| compound | space group | theory | result |
|---|---|---|---|
| Cu2RhAg | P3m1 | PBE | unit cell volume 56.23 Å³; number of atoms in the cell 4; volume per atom 14.06 Å³ |
| Be2Zn4Se2TeS3 | Cm | r²SCAN | cell volume V (24 atoms) 484.5 Å³ |
| orthorhombic SrPdGa$_{4}$ | #63 | PET-OMat-S (machine-learned potential) | unit cell volume 489.3 Å³; number of formula units Z 4 |
| tetragonal SrAg$_{6}$Sb$_{2}$ | #123 | r²SCAN | unit cell volume 203.3 Å³; number of atoms in the cell 9 |
| LaNiSiN | P4/nmm | r²SCAN | cell volume (Z = 2) 121.8 Å³ |
| Be2ZnTe3 | Cc | MACE-MPA-0 (machine-learned potential) | volume of the conventional unit cell (24 atoms) 604.0 Å³ |
| monoclinic Cd$_{7}$ZnIn$_{16}$Br$_{32}$ | #12 | HSEsol | cell volume 3544 Å³; number of formula units Z 2 |
| orthorhombic CrOCl | #59 | r2SCAN+rVV10 | unit cell volume 94.36 Å³; number of atoms in the cell 6; volume per atom 15.73 Å³ |
| cubic La$_{4}$Bi$_{3}$ | #220 | r²SCAN | unit cell volume (Z = 4) 975.8 Å³; volume per atom 34.85 Å³ |
| tetragonal TaRu$_{2}$Al | #119 | r²SCAN | unit-cell volume (Z = 2) 117.3 Å³ |
| hexagonal Zr$_{3}$CoNi$_{2}$Al$_{3}$ | #189 | PET-OMat-S (machine-learned potential) | unit cell volume (Z = 1) 143.5 Å³ |
| Mn5PtSn2 | P4/mmm | r²SCAN | cell volume (Z = 1) 133.5 Å³; volume per atom 16.69 Å³ |
| tetragonal Mg$_{4}$Si | #139 | r²SCAN | unit-cell volume 225.5 Å³; number of formula units Z 2 |
| CoPtPAs | Pmm2 | MACE-MPA-0 (machine-learned potential) | unit cell volume (8 atoms) 120.6 Å³ |
| hexagonal Zn$_{4}$AlGaO$_{7}$ | #194 | r²SCAN | volume of the unit cell (26 atoms) 286.3 Å³ |
| tetragonal Cd$_{5}$In$_{2}$S$_{8}$ | #119 | PBEsol | unit cell volume (Z = 2) 749.0 Å³ |